{"formula": "Zn6TiHf", "sg": "#123", "xc": "r²SCAN", "remark": "metallic, and in good metals electrons carry most of the heat", "B/G": 2.56, "longitudinal acoustic velocity [km/s]": 4.48, "shear sound velocity [km/s]": 2.27, "average speed of sound [km/s]": 2.55, "characteristic Debye temperature Θ [K]": 305, "minimal lattice thermal conductivity (k_min) [W/m-K]": 0.81}
{"formula": "Pd2NdSi2", "sg": "#139", "xc": "r²SCAN", "remark": "metallic, and in good metals electrons carry most of the heat", "B/G": 2.17, "longitudinal acoustic velocity [km/s]": 5.31, "shear sound velocity [km/s]": 2.84, "average speed of sound [km/s]": 3.17, "characteristic Debye temperature Θ [K]": 362, "minimal lattice thermal conductivity (k_min) [W/m-K]": 0.90}
{"formula": "C4H9NO4S", "sg": "#7", "xc": "r²SCAN+rVV10", "B/G": 1.84, "longitudinal acoustic velocity [km/s]": 4.28, "shear sound velocity [km/s]": 2.40, "average speed of sound [km/s]": 2.68, "characteristic Debye temperature Θ [K]": 381, "minimal lattice thermal conductivity (k_min) [W/m-K]": 1.2}
{"formula": "BaAlH5", "sg": "Pna21", "xc": "r²SCAN", "B/G": 1.57, "longitudinal acoustic velocity [km/s]": 4.63, "shear sound velocity [km/s]": 2.72, "average speed of sound [km/s]": 3.01, "characteristic Debye temperature Θ [K]": 395, "minimal lattice thermal conductivity (k_min) [W/m-K]": 1.1}
{"formula": "Zn2RuSc2", "sg": "#139", "xc": "r²SCAN", "remark": "metallic, and in good metals electrons carry most of the heat", "B/G": 1.92, "longitudinal acoustic velocity [km/s]": 5.22, "shear sound velocity [km/s]": 2.89, "average speed of sound [km/s]": 3.22, "characteristic Debye temperature Θ [K]": 374, "minimal lattice thermal conductivity (k_min) [W/m-K]": 0.93}
{"formula": "Al3MnHf2", "sg": "#166", "xc": "r²SCAN", "remark": "metallic, and in good metals electrons carry most of the heat", "B/G": 1.22, "longitudinal acoustic velocity [km/s]": 5.60, "shear sound velocity [km/s]": 3.50, "average speed of sound [km/s]": 3.86, "characteristic Debye temperature Θ [K]": 447, "minimal lattice thermal conductivity (k_min) [W/m-K]": 1.1}
{"formula": "double perovskite IrNd2NaO6", "xc": "r²SCAN", "B/G": 2.24, "longitudinal acoustic velocity [km/s]": 5.11, "shear sound velocity [km/s]": 2.70, "average speed of sound [km/s]": 3.02, "characteristic Debye temperature Θ [K]": 383, "minimal lattice thermal conductivity (k_min) [W/m-K]": 1.1}
{"formula": "SnS2O8", "sg": "#14", "xc": "r²SCAN", "B/G": 1.79, "longitudinal acoustic velocity [km/s]": 5.09, "shear sound velocity [km/s]": 2.88, "average speed of sound [km/s]": 3.21, "characteristic Debye temperature Θ [K]": 404, "minimal lattice thermal conductivity (k_min) [W/m-K]": 1.1}
{"formula": "BiSnIn2", "sg": "#59", "xc": "r²SCAN+rVV10", "remark": "metallic, and in good metals electrons carry most of the heat", "B/G": 2.12, "longitudinal acoustic velocity [km/s]": 3.18, "shear sound velocity [km/s]": 1.71, "average speed of sound [km/s]": 1.91, "characteristic Debye temperature Θ [K]": 188, "minimal lattice thermal conductivity (k_min) [W/m-K]": 0.40}
{"formula": "Mn8Zr3Hf", "sg": "#160", "xc": "r²SCAN", "remark": "metallic, and in good metals electrons carry most of the heat", "B/G": 0.98, "longitudinal acoustic velocity [km/s]": 4.92, "shear sound velocity [km/s]": 3.23, "average speed of sound [km/s]": 3.54, "characteristic Debye temperature Θ [K]": 415, "minimal lattice thermal conductivity (k_min) [W/m-K]": 0.98}
{"formula": "Cr4MgSe8", "sg": "#216", "xc": "r²SCAN", "remark": "metallic, and in good metals electrons carry most of the heat", "B/G": 2.60, "longitudinal acoustic velocity [km/s]": 3.93, "shear sound velocity [km/s]": 1.98, "average speed of sound [km/s]": 2.22, "characteristic Debye temperature Θ [K]": 236, "minimal lattice thermal conductivity (k_min) [W/m-K]": 0.56}
{"formula": "SrCaAu2Bi2", "sg": "P-3m1", "xc": "r²SCAN+rVV10", "remark": "metallic, and in good metals electrons carry most of the heat", "B/G": 2.11, "longitudinal acoustic velocity [km/s]": 2.97, "shear sound velocity [km/s]": 1.60, "average speed of sound [km/s]": 1.79, "characteristic Debye temperature Θ [K]": 176, "minimal lattice thermal conductivity (k_min) [W/m-K]": 0.37}
{"formula": "Sn2GeSe3", "sg": "Immm", "xc": "r²SCAN+rVV10", "remark": "metallic, and in good metals electrons carry most of the heat", "B/G": 1.67, "longitudinal acoustic velocity [km/s]": 4.17, "shear sound velocity [km/s]": 2.40, "average speed of sound [km/s]": 2.67, "characteristic Debye temperature Θ [K]": 271, "minimal lattice thermal conductivity (k_min) [W/m-K]": 0.58}
{"formula": "Al14Ni", "sg": "#136", "xc": "r²SCAN", "remark": "metallic, and in good metals electrons carry most of the heat", "B/G": 4.39, "longitudinal acoustic velocity [km/s]": 6.35, "shear sound velocity [km/s]": 2.66, "average speed of sound [km/s]": 3.00, "characteristic Debye temperature Θ [K]": 358, "minimal lattice thermal conductivity (k_min) [W/m-K]": 1.0}
{"formula": "ScMgB", "sg": "P-3m1", "xc": "r²SCAN", "remark": "metallic, and in good metals electrons carry most of the heat", "B/G": 1.34, "longitudinal acoustic velocity [km/s]": 7.59, "shear sound velocity [km/s]": 4.64, "average speed of sound [km/s]": 5.12, "characteristic Debye temperature Θ [K]": 597, "minimal lattice thermal conductivity (k_min) [W/m-K]": 1.4}
{"formula": "K2MoH7", "sg": "C2/c", "xc": "r²SCAN", "B/G": 1.54, "longitudinal acoustic velocity [km/s]": 5.20, "shear sound velocity [km/s]": 3.07, "average speed of sound [km/s]": 3.40, "characteristic Debye temperature Θ [K]": 455, "minimal lattice thermal conductivity (k_min) [W/m-K]": 1.3}